Calculated properties

## hexagonal pentatitanium trisilicide (10-10)/monoclinic zirconium trisulfide (001) junction
r2SCAN+rVV10 results
remark: this method failed a lab check: work of separation
work of separation: 3.57 J/m^2

## orthorhombic dinickel silicide (101)/hexagonal SrCuAs(11-20) junction
r2SCAN+rVV10 results
remark: this method failed a lab check: work of separation
work of separation: 2.05 J/m^2

## monoclinic lanthanum oxyorthosilicate (10-1)/monoclinic LSO(11-1) junction
r2SCAN+rVV10 results
work of separation: 1.61 J/m^2
shortest interfacial contact distance: 2.21 Å
interface dipole (ID): -0.222 eV

## cubic actinium dihydride (110)/monoclinic CuAl(001) junction
r2SCAN+rVV10 results
work of separation: 2.52 J/m^2
shortest interfacial contact distance: 1.65 Å
work function of AcH₂ minus that of CuAl: -2.71 eV

## tetragonal lead titanate (100)/orthorhombic tin sesquisulfide (101) junction
r2SCAN+rVV10 results
work of separation: 0.28 J/m^2
shortest interfacial contact distance: 2.19 Å
interface dipole (ID): -1.27 eV

## cubic boron phosphide (111)B/orthorhombic calcium orthostannate (010) junction
r2SCAN+rVV10 results
work of separation: 2.86 J/m^2
shortest interfacial contact distance: 1.37 Å
interface dipole (ID): 1.29 eV

## tungsten(110) in contact with ζ-Fe2N-structured dimolybdenum carbide (110)
r2SCAN+rVV10 results
work of separation: 4.66 J/m^2
W_ad (capped at 2γ_metal): 4.66 J/m^2
Young's contact angle: 79 degrees
film–substrate separation: 1.98 Å

## orthorhombic rhodium(III) oxide (001)/cubic potassium iodide (110) junction
r2SCAN+rVV10 results
work of separation: 1.08 J/m^2
shortest interfacial contact distance: 2.57 Å
interface dipole (ID): 2.78 eV